DFT results

formula	space group	functional	result
NiB	Cmcm	r²SCAN	elastic shear modulus 121 GPa; Young's modulus 318 GPa
trigonal LaInTeO₆	P3̄1c, no. 163	r²SCAN	elastic shear modulus 53.6 GPa; Young's modulus 142 GPa; Poisson's ratio ν 0.32; theoretical density 6.11 g/cm3; B 127 GPa; universal anisotropy 0.74
orthorhombic MgIrSi	Pnma, no. 62	r²SCAN	elastic shear modulus 69.3 GPa; Young's modulus 182 GPa; Poisson's ratio ν 0.31; theoretical density 8.81 g/cm3; B 158 GPa; universal anisotropy 0.24
cubic La₆Ga₂ON	Fm3̄m, no. 225	r2SCAN+rVV10	elastic shear modulus 43.5 GPa; Young's modulus 109 GPa; Poisson's ratio ν 0.25; theoretical density 6.60 g/cm3; B 73.5 GPa; universal anisotropy 0.16
CoRh2Ir2	Immm	r²SCAN	elastic shear modulus 167 GPa; Young's modulus 422 GPa; Poisson's ratio ν 0.26; theoretical density 16.1 g/cm3; B 295 GPa; universal anisotropy 0.35
monoclinic Ag₂SeS₃	Cc, no. 9	r²SCAN	elastic shear modulus 11.2 GPa; Young's modulus 30.0 GPa; Poisson's ratio ν 0.34; theoretical density 4.81 g/cm3; B 28.7 GPa; universal anisotropy 1.8
Ti4CuO2	Cmcm	r²SCAN	elastic shear modulus 96 GPa; Young's modulus 247 GPa
Ca5Cr3O13	P1	r2SCAN+U	elastic shear modulus 30.7 GPa; Young's modulus 80.6 GPa; Poisson's ratio ν 0.31; theoretical density 3.31 g/cm3; B 68.8 GPa; universal anisotropy 0.33
tetragonal ScMo₂Al₄	I4/mmm, no. 139	r²SCAN	elastic shear modulus 94.9 GPa; Young's modulus 234 GPa; Poisson's ratio ν 0.23; theoretical density 4.96 g/cm3; B 146 GPa; universal anisotropy 0.27
rhombohedral YGaTe₂	R3̄m, no. 166	r2SCAN+rVV10	elastic shear modulus 26 GPa; Young's modulus 63 GPa
Ca2Zn2Si3	Cmcm	r²SCAN	elastic shear modulus 44.4 GPa; Young's modulus 110 GPa; Poisson's ratio ν 0.24; theoretical density 3.67 g/cm3; B 68.9 GPa; universal anisotropy 0.39
orthorhombic BaSn₂O₃	Cmcm, no. 63	r²SCAN	elastic shear modulus 19.9 GPa; Young's modulus 52.1 GPa; Poisson's ratio ν 0.31; theoretical density 5.62 g/cm3; B 44.8 GPa; universal anisotropy 2.0
tetragonal ZrTi₂Ga₅	I4/mmm, no. 139	r²SCAN	elastic shear modulus 77.7 GPa; Young's modulus 191 GPa; Poisson's ratio ν 0.23; theoretical density 6.85 g/cm3; B 116 GPa; universal anisotropy 0.12
monoclinic CdZnO₂	Cm, no. 8	r²SCAN	elastic shear modulus 34.7 GPa; Young's modulus 95.8 GPa; Poisson's ratio ν 0.38; theoretical density 6.70 g/cm3; B 131 GPa; universal anisotropy 0.87
monoclinic Ti₂TaNb₈	C2/m, no. 12	r²SCAN	elastic shear modulus 23.1 GPa; Young's modulus 66.0 GPa; Poisson's ratio ν 0.43; theoretical density 8.63 g/cm3; B 161 GPa; universal anisotropy 4.6
cubic Fe₁₀AlB₃	Fm3̄m, no. 225	r²SCAN	elastic shear modulus 82.6 GPa; Young's modulus 216 GPa; Poisson's ratio ν 0.31; theoretical density 6.82 g/cm3; B 187 GPa; universal anisotropy 0.01
cubic Ir₇Sn	Fm3̄m, no. 225	r²SCAN	elastic shear modulus 184 GPa; Young's modulus 466 GPa
orthorhombic Sc₅As₄Se	Immm, no. 71	r²SCAN	elastic shear modulus 63.1 GPa; Young's modulus 154 GPa; Poisson's ratio ν 0.22; theoretical density 4.89 g/cm3; B 91.4 GPa; universal anisotropy 0.33
monoclinic AgAlTeSe	Cc, no. 9	r2SCAN+rVV10	elastic shear modulus 17.0 GPa; Young's modulus 46.2 GPa; Poisson's ratio ν 0.36; theoretical density 5.22 g/cm3; B 55.1 GPa; universal anisotropy 0.83
orthorhombic CsVO₃	Pbcm, no. 57	r²SCAN	elastic shear modulus 13 GPa; Young's modulus 34 GPa
Ta5VMo4	P4/mmm	r²SCAN	elastic shear modulus 71.0 GPa; Young's modulus 191 GPa; Poisson's ratio ν 0.35; theoretical density 13.4 g/cm3; B 210 GPa; universal anisotropy 0.43
monoclinic YInTe₂	P2/m, no. 10	r2SCAN+rVV10	elastic shear modulus 14.2 GPa; Young's modulus 36.8 GPa; Poisson's ratio ν 0.29; theoretical density 5.54 g/cm3; B 29.2 GPa; universal anisotropy 1.8
hexagonal Pd₆InSb₂	P6̄2m, no. 189	r²SCAN	elastic shear modulus 39.8 GPa; Young's modulus 109 GPa; Poisson's ratio ν 0.37; theoretical density 10.7 g/cm3; B 133 GPa; universal anisotropy 0.61
tetragonal NdCuGa₃	I4mm, no. 107	r²SCAN	elastic shear modulus 49.6 GPa; Young's modulus 126 GPa; Poisson's ratio ν 0.27; theoretical density 7.54 g/cm3; B 91.1 GPa; universal anisotropy 0.35
trigonal SrMg₂N₂	P3̄m1, no. 164	r²SCAN	elastic shear modulus 78 GPa; Young's modulus 186 GPa
trigonal NiIr₂F₉	P321, no. 150	r2SCAN+U	elastic shear modulus 28.0 GPa; Young's modulus 68.5 GPa; Poisson's ratio ν 0.22; theoretical density 6.64 g/cm3; B 33.9 GPa; universal anisotropy 4.2
IrPS	P213	r²SCAN	elastic shear modulus 139 GPa; Young's modulus 341 GPa
monoclinic Cu₂MgIn₂S₅	Cm, no. 8	r²SCAN	elastic shear modulus 25 GPa; Young's modulus 67 GPa
triclinic C₉H₁₀N₄O₂	P1̄, no. 2	r2SCAN+rVV10	elastic shear modulus 5.6 GPa; Young's modulus 14.8 GPa; Poisson's ratio ν 0.32; theoretical density 1.49 g/cm3; B 12.8 GPa; universal anisotropy 7.5
monoclinic Zn₂TeO₅	C2/c, no. 15	r²SCAN	elastic shear modulus 45.9 GPa; Young's modulus 125 GPa; Poisson's ratio ν 0.36; theoretical density 6.29 g/cm3; B 150 GPa; universal anisotropy 1.5
orthorhombic MgCoIr	Cmcm, no. 63	GGA-PBEsol	elastic shear modulus 72 GPa; Young's modulus 190 GPa
cubic TaFeRhZn	F4̄3m, no. 216	r²SCAN	elastic shear modulus 73.1 GPa; Young's modulus 183 GPa; Poisson's ratio ν 0.25; theoretical density 12.1 g/cm3; universal anisotropy 1.7